| Compound | Space group | Case | Functional | Remark | Result |
|---|---|---|---|---|---|
| layered perovskite La₂Ti₂O₇ | P2₁, no. 4 | electrons as charge carriers | r²SCAN with spin–orbit coupling | - | Seebeck coefficient S at T = 900 K and doping concentration 1e+18 cm⁻³ -729 μV/K; Seebeck coefficient S at T = 900 K and doping concentration 1e+19 cm⁻³ -531 μV/K; Seebeck coefficient S at T = 900 K and doping concentration 1e+20 cm⁻³ -334 μV/K; Seebeck coefficient S at T = 900 K and doping concentration 1e+21 cm⁻³ -145 μV/K |
| Ba₂Ir₂Ga₅ | P4/mmm, no. 123 | - | r²SCAN | - | elastic stiffness C11 197 GPa; elastic stiffness C12 16.5 GPa; elastic stiffness C13 18.5 GPa; elastic stiffness C33 74.0 GPa; elastic stiffness C44 13.3 GPa; elastic stiffness C66 13.2 GPa |
| BaSn3S4 | Pm | - | r²SCAN's bands fitted to HSE06's (with spin-orbit coupling) | - | SOC-included HSE06 gap of the input bands 1.20 eV |
| aeschynite-type YCrWO₆ | - | - | r²SCAN+U | - | elastic stiffness C44 96.7 GPa; elastic stiffness C55 74.4 GPa; elastic stiffness C66 115 GPa |
| Cs₃LuF₆ | Fm3̄m, no. 225 | - | PET-MAD-S 1.6 (machine-learned potential) | - | formation energy -3.55 eV per atom |
| Cs₂KGaF₆ | Fm3̄m, no. 225 | - | r²SCAN | - | n(Cs 5p) per atom summed over filled states 5.9; cesium 5p band centre (filled states only, valence band top at zero) -4.31 eV; n(K 3p) per atom summed over filled states 6.0; potassium 3p band centre (filled states only, valence band top at zero) -9.41 eV; n(Ga 4s) per atom summed over filled states 0.4; gallium 4s band centre (filled states only, valence band top at zero) -4.12 eV |
| CeNI | P4/nmm, no. 129 | - | rVV10 | without LO-TO splitting | highest optical phonon frequency at Γ 510 cm⁻¹ |
| Rb₂Zn₃PdF₁₂ | R3̄m, no. 166 | - | r²SCAN | - | conduction-band effective mass 7.20 m_0 |
| half-Heusler LiAlGe | - | B-on-Ge substitution, in the growth that favours it most | r²SCAN with HSE06 band edges | - | energy of formation for net charge 0 with the electron chemical potential at the VBM 0.95 eV; energy of formation for net charge -1 with the electron chemical potential at the VBM 0.97 eV |
| Zr₂PS₂ | R3̄m, no. 166 | 2D form, 1 layer | rVV10 | - | cleaving energy 0.42 J/m² |
| AcS2 | P21/c | - | r²SCAN+rVV10 | - | n(Ac 6d) per atom summed over filled states 1.8; n(Ac 5f) per atom summed over filled states 0.5; actinium 5f band centre (filled states only, valence band top at zero) -3.03 eV; n(S 3p) per atom summed over filled states 4.5; sulfur 3p band centre (filled states only, valence band top at zero) -2.47 eV |
| Pt₃Zn₃Ga | R3̄m, no. 166 | - | r²SCAN | - | formation energy -0.53 eV per atom |
| PdCu₂Ga₃ | Pmc2₁, no. 26 | - | r²SCAN | - | hyperbolic window width 0.00 eV; ⟨ε_2^inter⟩ (800–2500 nm) 46 |
| K₄VS₄ | P4₂/nmc, no. 137 | - | r²SCAN+rVV10 | - | saturation magnetisation μ_0M_s 0.045 T |
| TaPt₂SSe₅ | P3m1, no. 156 | - | r²SCAN+D3(BJ) | - | DOS within ~0.2 eV of E_F 0.242 states/eV per atom |
| amorphous Si0.6Nb0.4O1.6N0.4 on GaN | - | - | r²SCAN with hybrid band edges | a learned potential made the glass | valence-band offset ΔE_v (hole barrier) 0.53 eV |